First-principles data

crystal; symmetry; theory; remark; result
AgAl3Ge2Mg3; P-62m, No. 189; r²SCAN; metallic, and in good metals electrons carry most of the heat; "electronic thermal conductivity by Wiedemann Franz at 300 K 31 W/(m K); bulk over shear modulus 1.90; longitudinal sound speed 5.53 km/s; transverse sound speed 3.08 km/s; mean sound speed 3.43 km/s; Debye temperature 388 K; minimum lattice thermal conductivity 0.94 W/(m K)"
I4/mmm Ba4As2O(001) on C2/c BiVO4(010); -; r²SCAN+rVV10; -; "work of separation 1.02 J/m²; shortest distance across 2.59 Å; interface dipole -2.12 eV"